DFT results

DFT (r2SCAN) gives LiSrRhF6 [P312, no. 149] an energy above the ground-state hull of 2 meV/atom, an E_coh of 4.51 eV/atom and a ρ of 4.16 g cm⁻³. r²SCAN+rVV10 shifted to the HSE06 gap predicts that Cs3RbAu2H6 [P-3m1, no. 164] has an energy at which direct absorption first reaches 1 per micrometre of 3.28 eV, a calculated absorption onset relative to the band gap of 0.46 eV, an energy at which direct absorption first reaches 10 per micrometre of 3.44 eV, a direct-transition absorption coefficient α(589 nm) of 0.00 per μm and a photovoltaic efficiency limit of a 0.5 μm film from direct optical transitions of 2.0 %. r²SCAN+rVV10 gives CsMo3Se3 [P63/m] an interband contribution to ε_2 at 0.5 eV of 0.00, an interband contribution to ε_2 at 0.75 eV of 0.00, an interband contribution to ε_2 at 1 eV of 0.00, an interband contribution to ε_2 at 1.25 eV of 0.05, an interband contribution to ε_2 at 1.5 eV of 2.9 and an interband contribution to ε_2 at 2 eV of 2.4. GW (G₀W₀@r²SCAN) gives Ni3(BO3)2 (nickel orthoborate) [Pnnm, no. 58] a calculated energy band gap of 4.78 eV. DFT (r2SCAN) predicts that the (201) surface of Ba3In2P4 [C2/c] has a surface formation energy of 0.55 J/m^2. hybrid DFT (HSE06) predicts that BaAl2O4 (barium aluminate) [C2, no. 5] (-1.2% uniaxial strain along [001]) has a calculated min. direct gap of 5.917 eV. In experiments on unstrained BaAl2O4 (P63), the band gap is 5.8 eV (approximate). DFT (r2SCAN) predicts that Ba3Cu2P4 [C2/m, no. 12] has an interband contribution to ε_2 at 3 eV of 9.6 and an interband contribution to ε_2 at 5 eV of 6.7. r²SCAN+U shifted to the HSE06 gap gives KCr(CO3)(PO4) [P2_1, no. 4] a calculated absorption onset relative to the band gap of 0.11 eV, an energy at which direct absorption first reaches 10 per micrometre of 2.65 eV, a direct-transition absorption coefficient α(589 nm) of 0.00 per μm and a photovoltaic efficiency limit of a 0.5 μm film from direct optical transitions of 13.8 %.